When Pd6 Sb1 Sc1 (space group P4/mmm) is calculated with r2SCAN meta-GGA, the total e–ph coupling constant is 0.35, the partial λ of the lowest three phonon branches relative to λ_tot is 41 %, the T_c is 0.00 K, the T_c (anisotropic) is 0.00 K, the electronic heat capacity coefficient renormalised by electron-phonon coupling is 8.0 mJ/(K² mol of formula units) and the spin-summed density of states at the Fermi energy is 0.31 per eV per atom.

We ran r2SCAN meta-GGA on In1 Li2 Mg1 (space group Fm-3m) and found that its total e–ph coupling constant is 0.38, its partial λ of the lowest three phonon branches relative to λ_tot is 51 %, its T_c is 0.17 K, its T_c (anisotropic) is 0.18 K, its superconducting transition temperature from the McMillan formula is 0.21 K and its Allen-Dynes superconducting critical temperature is 0.21 K.

When In2 Mg1 Y3 (space group Cmmm) is calculated with r2SCAN meta-GGA, the total e–ph coupling constant is 0.22, the partial λ of the lowest three phonon branches relative to λ_tot is 26 %, the T_c is 0.00 K, the T_c (anisotropic) is 0.00 K, the electronic heat capacity coefficient renormalised by electron-phonon coupling is 9.8 mJ/(K² mol of formula units) and the spin-summed density of states at the Fermi energy is 0.57 per eV per atom.

When In5 Ir1 La1 (space group P4/mmm) is calculated with r2SCAN meta-GGA, the total e–ph coupling constant is 0.29, the partial λ of the lowest three phonon branches relative to λ_tot is 24 %, the T_c is 0.00 K, the T_c (anisotropic) is 0.00 K, the electronic heat capacity coefficient renormalised by electron-phonon coupling is 6.8 mJ/(K² mol of formula units) and the spin-summed density of states at the Fermi energy is 0.32 per eV per atom.

When Ca2 Ge3 Pt1 (space group P6/mmm) is calculated with r2SCAN meta-GGA, the total e–ph coupling constant is 0.29, the partial λ of the lowest three phonon branches relative to λ_tot is 15 %, the T_c is 0.00 K, the T_c (anisotropic) is 0.00 K, the electronic heat capacity coefficient renormalised by electron-phonon coupling is 4.2 mJ/(K² mol of formula units) and the spin-summed density of states at the Fermi energy is 0.23 per eV per atom.

We ran r2SCAN meta-GGA on Ho1 Ru1 Si1 (space group Pnma) and found that its total e–ph coupling constant is 0.56, its partial λ of the lowest three phonon branches relative to λ_tot is 16 %, its superconducting T_c without 4f moments is 2.0 K, its anisotropic-gap critical temperature with the 4f electrons treated as non-magnetic is 2.1 K, its McMillan estimate of T_c with the 4f electrons treated as non-magnetic is 2.3 K and its critical temperature T_c from the Allen–Dynes formula with the 4f electrons treated as nonmagnetic is 2.4 K.

We ran r2SCAN meta-GGA on Ge2 Rh1 Y1 (space group Immm) and found that its total e–ph coupling constant is 0.32, its partial λ of the lowest three phonon branches relative to λ_tot is 15 %, its T_c is 0.00 K, its T_c (anisotropic) is 0.00 K, its electronic heat capacity coefficient renormalised by electron-phonon coupling is 3.0 mJ/(K² mol of formula units) and its spin-summed density of states at the Fermi energy is 0.24 per eV per atom.

We ran r2SCAN meta-GGA on B1 Sc3 Sn1 (space group Pm-3m) and found that its total e–ph coupling constant is 0.16, its partial λ of the lowest three phonon branches relative to λ_tot is 6 %, its T_c is 0.00 K, its T_c (anisotropic) is 0.00 K, its electronic heat capacity coefficient renormalised by electron-phonon coupling is 3.7 mJ/(K² mol of formula units) and its spin-summed density of states at the Fermi energy is 0.27 per eV per atom.

We ran r2SCAN meta-GGA on Se1 Ti3 (space group Cmcm) and found that its total e–ph coupling constant is 0.46, its partial λ of the lowest three phonon branches relative to λ_tot is 26 %, its T_c is 0.94 K, its T_c (anisotropic) is 1.1 K, its superconducting transition temperature from the McMillan formula is 1.1 K and its Allen-Dynes superconducting critical temperature is 1.1 K.

We ran GGA-PBEsol on Cu1 Ni3 (space group Pm-3m) and found that its spin-resolved e-ph coupling parameter λ (minority spin) is 0.21 and its minority-spin transport electron-phonon coupling constant is 0.22.

When As1 Bi2 Te1 (space group R-3m) is calculated with PBEsol+SOC, the total e–ph coupling constant is 0.87, the partial λ of the lowest three phonon branches relative to λ_tot is 32 %, the T_c is 3.9 K, the T_c (anisotropic) is 4.1 K, the superconducting transition temperature from the McMillan formula is 4.1 K and the Allen-Dynes superconducting critical temperature is 4.3 K.

When Sc3As2Te (space group P63/mmc) is calculated with PBEsol+SOC, the total e–ph coupling constant is 0.13, the partial λ of the lowest three phonon branches relative to λ_tot is 6 %, the T_c is 0.00 K, the T_c (anisotropic) is 0.00 K, the electronic heat capacity coefficient renormalised by electron-phonon coupling is 4.6 mJ/(K² mol of formula units) and the spin-summed density of states at the Fermi energy is 0.29 per eV per atom.

We ran r2SCAN meta-GGA on Cu5Si (space group P-62m) and found that its total e–ph coupling constant is 0.33, its partial λ of the lowest three phonon branches relative to λ_tot is 34 %, its T_c is 0.00 K, its T_c (anisotropic) is 0.00 K, its electronic heat capacity coefficient renormalised by electron-phonon coupling is 5.8 mJ/(K² mol of formula units) and its spin-summed density of states at the Fermi energy is 0.31 per eV per atom.

When In1 Rh2 Zn1 (space group P4/mmm) is calculated with r2SCAN meta-GGA, the total e–ph coupling constant is 0.09, the partial λ of the lowest three phonon branches relative to λ_tot is 43 %, the T_c is 0.00 K, the T_c (anisotropic) is 0.00 K, the electronic heat capacity coefficient renormalised by electron-phonon coupling is 3.3 mJ/(K² mol of formula units) and the spin-summed density of states at the Fermi energy is 0.32 per eV per atom.

We ran r2SCAN meta-GGA on Sc5MgZn6 (space group Immm) and found that its total e–ph coupling constant is 0.33, its partial λ of the lowest three phonon branches relative to λ_tot is 21 %, its T_c is 0.00 K, its T_c (anisotropic) is 0.00 K, its electronic heat capacity coefficient renormalised by electron-phonon coupling is 22 mJ/(K² mol of formula units) and its spin-summed density of states at the Fermi energy is 0.59 per eV per atom.

When Ge1 Pt2 (space group I4/mmm) is calculated with r2SCAN meta-GGA, the total e–ph coupling constant is 0.27, the partial λ of the lowest three phonon branches relative to λ_tot is 72 %, the T_c is 0.00 K, the T_c (anisotropic) is 0.13 K, the electronic heat capacity coefficient renormalised by electron-phonon coupling is 2.3 mJ/(K² mol of formula units) and the spin-summed density of states at the Fermi energy is 0.26 per eV per atom.

When Dy1 Ge2 Pd2 (space group I4/mmm) is calculated with r2SCAN meta-GGA, the total e–ph coupling constant is 0.53, the partial λ of the lowest three phonon branches relative to λ_tot is 43 %, the superconducting T_c without 4f moments is 1.1 K, the anisotropic-gap critical temperature with the 4f electrons treated as non-magnetic is 1.1 K, the McMillan estimate of T_c with the 4f electrons treated as non-magnetic is 1.2 K and the critical temperature T_c from the Allen–Dynes formula with the 4f electrons treated as nonmagnetic is 1.2 K.

When Au1 Bi1 Ca1 (space group F-43m) is calculated with PBEsol+SOC, the total e–ph coupling constant is 0.08, the partial λ of the lowest three phonon branches relative to λ_tot is 40 %, the T_c is 0.00 K, the T_c (anisotropic) is 0.00 K, the electronic heat capacity coefficient renormalised by electron-phonon coupling is 0.74 mJ/(K² mol of formula units) and the spin-summed density of states at the Fermi energy is 0.10 per eV per atom.

We ran r2SCAN meta-GGA on B2 C1 La1 Ni2 (space group I4/mmm) and found that its total e–ph coupling constant is 0.32, its partial λ of the lowest three phonon branches relative to λ_tot is 28 %, its T_c is 0.00 K, its T_c (anisotropic) is 0.15 K, its electronic heat capacity coefficient renormalised by electron-phonon coupling is 6.5 mJ/(K² mol of formula units) and its spin-summed density of states at the Fermi energy is 0.35 per eV per atom.

We ran r2SCAN meta-GGA on Ca2 Ir3 V1 (space group P6_3/mmc) and found that its total e–ph coupling constant is 0.46, its partial λ of the lowest three phonon branches relative to λ_tot is 12 %, its T_c is 0.74 K, its T_c (anisotropic) is 1.8 K, its superconducting transition temperature from the McMillan formula is 0.84 K and its Allen-Dynes superconducting critical temperature is 0.86 K.

When Cu1 La2 Sb4 (space group P-4m2) is calculated with r2SCAN meta-GGA, the total e–ph coupling constant is 0.39, the partial λ of the lowest three phonon branches relative to λ_tot is 24 %, the T_c is 0.14 K, the T_c (anisotropic) is 0.84 K, the superconducting transition temperature from the McMillan formula is 0.17 K and the Allen-Dynes superconducting critical temperature is 0.17 K.

When Cu1 Rh2 Si3 Y2 (space group Amm2) is calculated with r2SCAN meta-GGA, the total e–ph coupling constant is 0.31, the partial λ of the lowest three phonon branches relative to λ_tot is 25 %, the T_c is 0.00 K, the T_c (anisotropic) is 0.00 K, the electronic heat capacity coefficient renormalised by electron-phonon coupling is 9.6 mJ/(K² mol of formula units) and the spin-summed density of states at the Fermi energy is 0.39 per eV per atom.

We ran PBEsol+SOC on Sc1 Te4 (space group P4/mcc) and found that its total e–ph coupling constant is 0.42, its partial λ of the lowest three phonon branches relative to λ_tot is 16 %, its T_c is 0.29 K, its T_c (anisotropic) is 0.31 K, its superconducting transition temperature from the McMillan formula is 0.34 K and its Allen-Dynes superconducting critical temperature is 0.34 K.

We ran r2SCAN meta-GGA on Mo1 N1 (space group P6_3/mmc) and found that its total e–ph coupling constant is 0.76, its partial λ of the lowest three phonon branches relative to λ_tot is 43 %, its T_c is 8.9 K, its T_c (anisotropic) is 9.6 K, its superconducting transition temperature from the McMillan formula is 9.9 K and its Allen-Dynes superconducting critical temperature is 10 K. As measured, Mo1 N1 (B1, Fm-3m) has a superconducting temperature of 12 K.